- Ti$_{3}$Tb$_{2}$Si$_{4}$ (P4$_{1}$2$_{1}$2): r2SCAN mean Tb Bader volume 16.8 Å^3, mean Ti Bader volume 11.6 Å^3, mean Si Bader volume 23.3 Å^3
- RhNi$_{3}$Se$_{6}$ (R3): r2SCAN mean Ni Bader volume 10.9 Å^3, mean Rh Bader volume 15.5 Å^3, mean Se Bader volume 21.8 Å^3
- Pb$_{6}$Sb$_{2}$O$_{13}$ (Imm2): r2SCAN mean Pb Bader volume 19.4 Å^3, mean Sb Bader volume 9.1 Å^3, mean O Bader volume 13.8 Å^3
- Ti8NiAu3 (P4/mmm): r2SCAN mean Ni Bader volume 18.0 Å^3, mean Au Bader volume 23.2 Å^3
- CuLaC (C2/m): r2SCAN mean La Bader volume 22.0 Å^3, mean Cu Bader volume 19.6 Å^3, mean C Bader volume 15.0 Å^3
- ScPd5B (P4/mmm): r2SCAN mean Sc Bader volume 9.7 Å^3, mean Pd Bader volume 16.5 Å^3, mean B Bader volume 7.9 Å^3
- Zn$_{2}$IrSi (P6$_{3}$/mmc): r2SCAN mean Ir Bader volume 23.1 Å^3, mean Zn Bader volume 12.3 Å^3, mean Si Bader volume 11.1 Å^3
- In$_{3}$Zr$_{2}$Hf (Cmmm): r2SCAN mean Hf Bader volume 19.0 Å^3, mean Zr Bader volume 18.2 Å^3, mean In Bader volume 25.0 Å^3
- La$_{2}$LiRbO$_{4}$ (Cmcm): r2SCAN mean Rb Bader volume 26.1 Å^3, mean Li Bader volume 3.1 Å^3, mean La Bader volume 19.5 Å^3, mean O Bader volume 17.4 Å^3
- Ti3MnAl3Ge2 (P-62m): r2SCAN mean Ti Bader volume 11.6 Å^3, mean Mn Bader volume 25.8 Å^3, mean Al Bader volume 8.7 Å^3, mean Ge Bader volume 26.3 Å^3
- Ti3MnIr2 (P4/mmm): r2SCAN mean Ti Bader volume 9.1 Å^3, mean Mn Bader volume 15.8 Å^3, mean Ir Bader volume 21.0 Å^3
- Au$_{2}$AgSr$_{2}$ (Immm): r2SCAN mean Sr Bader volume 20.0 Å^3, mean Ag Bader volume 28.0 Å^3, mean Au Bader volume 32.4 Å^3